DFT results

Re2OsRh2Al4 (I4/mmm) / r²SCAN / total spin moment 0.00 μB per formula unit
La15Al16O48 (R32) / r²SCAN (remark: the magnetic order is undecided) / total spin moment 2.50 μB per formula unit
Zr3SiO (Cmcm) / r²SCAN / total spin moment 0.00 μB per formula unit
spinel ZnFeCrO4 (Imma) / r2SCAN+U / total spin moment 2.00 μB per formula unit